With OFR2, we obtain for tetragonal TaNi₂Si₂ in I4/mmm, no. 139 a unit cell volume of 125.8 Å³ and a number of atoms in the cell of 10. With HSE06, we obtain for HgTl2PbCl4 in C2/m a unit cell volume of 533.2 Å³ and a number of atoms in the cell of 16. Calculations on MnP-type palladium monogermanide with PET-OMAD-S (machine-learned potential) yield a unit cell volume (Z = 4) of 126.5 Å³. With PBEsol, we obtain for rock-salt indium nitride in Fm3̄m, no. 225 a unit cell volume (Z = 4) of 99.92 Å³.